Computed values

PBEsol predicts that CuFI2V in #10 has a cell volume V of 114.5 Å³ and a number of formula units Z of 1.

r²SCAN+U predicts that VO2F (vanadium dioxide fluoride) in #55 has a cell volume V (Z = 4) of 217.6 Å³ and a volume per atom of 13.60 Å³.

PBE gives Nb2B2C in R-3m a cell volume V (hexagonal axes) of 151.2 Å³ and a number of formula units Z of 3.

PBEsol gives AlAs3GaIn2Sb in #8 a cell volume V of 431.3 Å³ and a number of formula units Z of 2.